Simulation summary

DFT-r2SCAN gives Ga5P3Te2S (Pmm2) (at 600 K) a lattice heat conductivity of 5.6 W/(m K), a monoisotopic lattice thermal conductivity of 5.8 W/(m K), a κ_lat (grain size 100 nm) of 3.3 W/(m K), a lattice thermal diffusivity αL of 3.3 mm²/s, an isochoric heat capacity per unit volume of 1.71 MJ/(m³ K) and an anharmonic phonon line width in % of frequency (heat-capacity-weighted average) of 1.8.
DFT-HSE06 gives Br₂S₂V (P1̄, no. 2) a computed bandgap of 2.50 eV.
r²SCAN+U predicts that NiNp₃O₁₀ (P1̄, no. 2) has an EFG Vzz (Ni) of 5.66 ×10²¹ V/m², an asymmetry parameter η of the Ni EFG tensor of 0.31, a size of the Ni NMR quadrupolar coupling CQ of 22.2 MHz and a highest Ni NQR frequency of 11.3 MHz.
DFT-r2SCAN predicts that L12 Ag₃Mg has a plasma energy ħω_p of 9.0 eV, a vF,rms of 1.39 ×10⁶ m/s, an ω_log of 13 meV, an α²F(ω)/ω-weighted RMS phonon energy of 16 meV, a product λ⟨ω²⟩ of electron-phonon coupling strength and mean-square phonon energy of 53 meV² and an energy below which phonons contribute 50% of the EPC constant λ of 12 meV.